According to PET-OMat-S (machine-learned potential), VRuF6 in R-3, rhombohedral has a unit cell volume (hexagonal axes, 24 atoms) of 323.4 Å³. According to DFT (PBEsol), AgTlSe2 in C2/m, monoclinic has a unit cell volume of 180.4 Å³ and a number of atoms in the cell of 8. At the HSEsol level, Cs4Sc3InP8S28 in C2 shows a unit cell volume (88 atoms) of 2325 Å³. At the r2SCAN meta-GGA level, Y5Ag in P4/mmm, tetragonal shows a unit cell volume (Z = 1) of 182.0 Å³. According to LAK, Ni has a unit cell volume (4 atoms) of 44.71 Å³. At the PET-OMAD-S (machine-learned potential) level, ordered Sc0.25Ga0.25Al0.5N in P3m1, trigonal shows a unit cell volume of 185.5 Å³ and a number of atoms in the cell of 16. According to BLYP, Mg2PbGeAs4 in I-4, tetragonal has a unit cell volume (Z = 2) of 475.0 Å³ and a volume per atom of 29.69 Å³. At the DFT-LDA level, HPbSeCl in C2/m, monoclinic shows a unit cell volume of 359.0 Å³, a number of formula units Z of 4 and a volume per atom of 22.44 Å³.